Simulation summary

When HfTiN$_2$ (space group P4/mmm) is calculated with r²SCAN, the superconducting gap is 2.7 meV, the gap spread is 66 %, the London penetration depth is 36 nm, the coherence length is 31 nm, the Sommerfeld coefficient with phonon enhancement is 7.7 mJ/(K² mol of formula units) and the states of both spins at Fermi level is 0.40 per eV per atom.
When O$_\text{Br}$ in Cs$_2$Rb$_3$Br$_5$ (space group C2/m) (Wyckoff site 4i, x = 0.21, y = 0, z = 0.3) is calculated with r²SCAN+rVV10 with HSE06 band edges, the emission width at 300 K (hole capture at charge -1) is 0.55 eV.
When Cs$_4$B$_9$S$_9$ (space group P$\bar{1}$) is calculated with r²SCAN, the electrons per atom (filled shells, Cs 5p) is 6.0, the band centre from the valence band top (filled shells, Cs 5p) is -7.62 eV, the electrons per atom (filled shells, B 2p) is 2.4, the electrons per atom (filled shells, S 3p) is 4.5 and the band centre from the valence band top (filled shells, S 3p) is -2.13 eV.
When GdH$_2$Cl (space group R$\bar{3}$m) is calculated with r²SCAN+rVV10, the distance to the next valence band of its spin is 1.58 eV.